SnBiSb2 (R3m, rhombohedral) was studied in r2SCAN+rVV10, where its unit-cell volume (hexagonal axes) equals 370.9 Å³ and its number of formula units Z equals 3.
GdPdAgIn (F-43m, cubic) was studied in r2SCAN meta-GGA, where its cell volume (16 atoms) equals 328.3 Å³ and its volume per atom equals 20.52 Å³.
RuSi2 (P6/mmm, hexagonal) was studied in PET-OMat-S (machine-learned potential), where its unit cell volume (3 atoms) equals 40.63 Å³.
alpha-dilithium oxide was studied in PET-OMAD-S (machine-learned potential), where its volume of the conventional unit cell equals 96.03 Å³ and its number of atoms in the cell equals 12.
Ti2HfBi (P4/mmm) was studied in DFT-LDA, where its volume of the conventional unit cell equals 75.15 Å³ and its number of formula units Z equals 1.
RhSn2 (I4/mcm, tetragonal) was studied in MACE-MPA-0 (machine-learned potential), where its cell volume V (Z = 4) equals 241.6 Å³ and its volume per atom equals 20.13 Å³.
Within DFT (PBEsol), Ag3GeS4 (Pmn21, orthorhombic) is found to have a unit cell volume (Z = 2) of 344.0 Å³.
ordered LaSn0.5Ge0.5 (Pm, monoclinic) was studied in DFT (PBEsol), where its cell volume equals 114.1 Å³, its number of atoms in the cell equals 4 and its volume per atom equals 28.52 Å³.
Ti4SSe5Te2 (Pm, monoclinic) was studied in PBE+D3(BJ), where its unit cell volume equals 263.3 Å³, its number of formula units Z equals 1 and its volume per atom equals 21.94 Å³.
La2Y2TeSe3At4 (Cm, monoclinic) was studied in r2SCAN+D3(BJ), where its volume of the conventional unit cell equals 914.0 Å³, its number of formula units Z equals 2 and its volume per atom equals 38.08 Å³.
Within DFT (PBEsol), Ta3TiV2C6 (P4mm) is found to have a unit cell volume of 121.6 Å³, a number of atoms in the cell of 12 and a volume per atom of 10.14 Å³.
Within r2SCAN meta-GGA, Ta3W5Pt (P4/nmm, tetragonal) is found to have a volume of the conventional unit cell (Z = 2) of 296.6 Å³ and a volume per atom of 16.48 Å³.
MgNb2C (P63/mmc, hexagonal) was studied in r2SCAN meta-GGA, where its unit cell volume (8 atoms) equals 128.1 Å³.
Within r2SCAN+U, K2CoBr4 (P21/m, monoclinic) is found to have a volume of the unit cell (Z = 2) of 471.0 Å³.
ordered CdS0.5Se0.5 (I41/amd, tetragonal) was studied in optB88-vdW, where its volume of the unit cell (16 atoms) equals 361.8 Å³.
V12Zn3Ge (Pmmm, orthorhombic) was studied in r2SCAN meta-GGA, where its cell volume V (16 atoms) equals 219.8 Å³.